SrY4Rh5 (P4/mmm)
functional: r2SCAN
bare Drude plasma energy: 4.60 eV
minimum principal-axis bare plasma energy ħω_p,min: 4.47 eV
first (lowest) plasmon energy: 11.17 eV
−ε1/ε2 at 633 nm: 0.40
solar absorptivity of the opaque material: 40 %
visible light transmission (VLT) through a 10 nm film: 44 %

LaPdAu₁₁ (No. 12)
functional: r2SCAN
bare Drude plasma energy: 4.26 eV
minimum principal-axis bare plasma energy ħω_p,min: 3.36 eV
−ε1/ε2 at 633 nm: 0.43
solar absorptivity of the opaque material: 35 %
visible light transmission (VLT) through a 10 nm film: 29 %
hyperbolic bandwidth: 0.00 eV

Ca₄Pd₂Pt (No. 166)
functional: r2SCAN
bare Drude plasma energy: 3.24 eV
first (lowest) plasmon energy: 9.79 eV
−ε1/ε2 at 633 nm: 0.36
solar absorptivity of the opaque material: 40 %
visible light transmission (VLT) through a 10 nm film: 35 %
hyperbolic bandwidth: 0.00 eV

LaMg₄Sn₂ (No. 136)
functional: r2SCAN
bare Drude plasma energy: 3.99 eV
minimum principal-axis bare plasma energy ħω_p,min: 3.69 eV
first (lowest) plasmon energy: 12.27 eV
−ε1/ε2 at 633 nm: 0.14
solar absorptivity of the opaque material: 41 %
visible light transmission (VLT) through a 10 nm film: 23 %

Ca2Pt3CuGa4 (P-4m2)
functional: r2SCAN
bare Drude plasma energy: 4.87 eV
minimum principal-axis bare plasma energy ħω_p,min: 3.75 eV
first (lowest) plasmon energy: 13.82 eV
−ε1/ε2 at 633 nm: 1.1
solar absorptivity of the opaque material: 29 %
visible light transmission (VLT) through a 10 nm film: 36 %

Pd₅CuAl₆ (No. 65)
functional: r2SCAN
bare Drude plasma energy: 6.99 eV
minimum principal-axis bare plasma energy ħω_p,min: 6.53 eV
first (lowest) plasmon energy: 2.21 eV
width of the transparent region above the plasmon frequency: 0.00 eV
−ε1/ε2 at 633 nm: 2.0
solar absorptivity of the opaque material: 28 %

Y₂HfIr₂In₃ (No. 38)
functional: r2SCAN
bare Drude plasma energy: 3.59 eV
minimum principal-axis bare plasma energy ħω_p,min: 2.78 eV
first (lowest) plasmon energy: 14.07 eV
−ε1/ε2 at 633 nm: 0.12
solar absorptivity of the opaque material: 38 %
visible light transmission (VLT) through a 10 nm film: 24 %

MnNiPdGa (No. 216)
functional: r2SCAN
bare Drude plasma energy: 6.83 eV
first (lowest) plasmon energy: 14.26 eV
−ε1/ε2 at 633 nm: 0.18
solar absorptivity of the opaque material: 38 %
visible light transmission (VLT) through a 10 nm film: 35 %
mean imaginary dielectric constant ε₂ due to interband transitions at wavelengths of 800 to 2500 nm: 9.2

Ca2PdZn (P21/m)
functional: r2SCAN
bare Drude plasma energy: 4.46 eV
minimum principal-axis bare plasma energy ħω_p,min: 3.45 eV
first (lowest) plasmon energy: 8.61 eV
−ε1/ε2 at 633 nm: 0.70
solar absorptivity of the opaque material: 34 %
visible light transmission (VLT) through a 10 nm film: 41 %

Ta₁₄NbW (No. 65)
functional: r2SCAN
bare Drude plasma energy: 6.88 eV
minimum principal-axis bare plasma energy ħω_p,min: 5.87 eV
first (lowest) plasmon energy: 22.24 eV
−ε1/ε2 at 633 nm: 0.38
solar absorptivity of the opaque material: 32 %
visible light transmission (VLT) through a 10 nm film: 40 %

LaPdZn11 (C2/m)
functional: r2SCAN
bare Drude plasma energy: 4.92 eV
minimum principal-axis bare plasma energy ħω_p,min: 4.21 eV
first (lowest) plasmon energy: 12.31 eV
−ε1/ε2 at 633 nm: 0.38
solar absorptivity of the opaque material: 29 %
visible light transmission (VLT) through a 10 nm film: 17 %

Pd₃Au₂Bi (No. 65)
functional: r2SCAN
bare Drude plasma energy: 4.49 eV
minimum principal-axis bare plasma energy ħω_p,min: 3.72 eV
−ε1/ε2 at 633 nm: 0.05
solar absorptivity of the opaque material: 37 %
visible light transmission (VLT) through a 10 nm film: 17 %
hyperbolic bandwidth: 0.00 eV